Simulation summary

According to SevenNet-0 (machine-learned potential), V2O5 (space group P-1) (remark: doubtful: it relaxed to a cell whose proportions differ from the given one's by over 8%) has a unit cell volume of 203.2 Å³, a number of formula units Z of 2 and a volume per atom of 14.51 Å³.
At the PBE level, rhombohedral PbSn2Si (space group R3m) shows a unit cell volume (hexagonal axes) of 411.9 Å³, a number of atoms in the cell of 12 and a volume per atom of 34.32 Å³.
According to r²SCAN, orthorhombic In2Co (space group Fddd) has a unit cell volume of 887.0 Å³ and a number of formula units Z of 16.
According to LDA, trigonal Al3WTi2 (space group P-3m1) has a unit cell volume of 90.21 Å³ and a number of formula units Z of 1.
At the r²SCAN level, hexagonal Bi2SrO6 (space group P6_3/mcm) shows a unit cell volume (18 atoms) of 291.6 Å³ and a volume per atom of 16.20 Å³.
At the r²SCAN level, Y2In3AlN6 (space group Cm) shows a unit cell volume of 308.4 Å³ and a number of atoms in the cell of 24.
At the TM level, tetragonal PtNb (space group P4/mmm) shows a unit cell volume (2 atoms) of 31.87 Å³.
At the r²SCAN level, alpha-AlF3 (space group R-3c) shows a unit cell volume (hexagonal axes, Z = 6) of 257.8 Å³.
According to r²SCAN, orthorhombic BeB2 (space group Cmcm) has a unit cell volume of 92.16 Å³ and a number of atoms in the cell of 12.
According to MACE-MPA-0 (machine-learned potential), rhombohedral RuBiO3 (space group R3m) has a unit cell volume (hexagonal axes) of 202.1 Å³ and a number of formula units Z of 3.
At the HSE06 level, orthorhombic Ti4MgCaO10 (space group Amm2) shows a unit cell volume of 445.2 Å³ and a number of atoms in the cell of 32.
According to PBEsol, BaAcPt2Sb2 (space group P-3m1) has a unit cell volume (Z = 1) of 166.4 Å³.
At the r²SCAN level, orthorhombic Sn4Pt (space group Ccce) shows a unit cell volume of 479.0 Å³ and a number of formula units Z of 4.
According to HSE06, tetragonal RhFeSrP2 (space group I-4m2) has a unit cell volume of 172.5 Å³ and a number of atoms in the cell of 10.
At the PET-OMat-S+D3(BJ) (machine-learned potential) level, tetragonal H2S (space group P4_2nm) shows a unit cell volume of 82.76 Å³ and a number of formula units Z of 2.
According to PBEsol, cubic InTe (space group Fm-3m) has a unit cell volume of 233.8 Å³ and a number of formula units Z of 4.
At the LDA level, HfTaSi (space group Ima2) shows a unit cell volume (Z = 4) of 197.8 Å³.
According to PBE, tetragonal Cr2WNbN2 (space group P4/nmm) has a unit cell volume of 131.9 Å³, a number of formula units Z of 2 and a volume per atom of 10.99 Å³.
According to PBEsol, orthorhombic PdCoGe2 (space group Pmn2_1) has a unit cell volume (Z = 2) of 114.1 Å³.
At the r²SCAN level, monoclinic MoTaLiO6 (space group Cm) shows a unit cell volume (18 atoms) of 222.8 Å³.
At the PBE level, rhombohedral Ga3In2Sb5 (space group R3m) shows a unit cell volume (hexagonal axes) of 978.4 Å³ and a number of atoms in the cell of 30.
According to r²SCAN, cubic Ni3Mn2Si3 (space group Im-3m) has a unit cell volume of 379.2 Å³ and a number of atoms in the cell of 32.
According to optB88-vdW, orthorhombic TiGeO4 (space group Cmmm) has a unit cell volume (Z = 2) of 123.2 Å³.
At the HSE06+D3 level, Sb2Si3O9 (space group P63/m) shows a unit cell volume of 371.8 Å³, a number of atoms in the cell of 28 and a volume per atom of 13.28 Å³.